Crystal & Symmetry & Method & Result \\
\hline
Y4RuCo & I422 & WC & electronic density of states near the Fermi level (within about 0.4 eV) 1.066 states/eV per atom \\
Rb2K2ZnBi2 & R-3m & HSE & CBM effective mass 0.19 m₀ \\